Computed values

Calculations on Ho(TeO3)Cl (Pnma) with r2SCAN yield a square root of the per-axis mean-square displacement (MSD) of Ho at 298 K of 0.089 angstrom, a square root of the per-axis mean-square displacement (MSD) of Te at 298 K of 0.099 angstrom, a square root of the per-axis mean-square displacement (MSD) of Cl at 298 K of 0.151 angstrom and a square root of the per-axis mean-square displacement (MSD) of O at 298 K of 0.124 angstrom.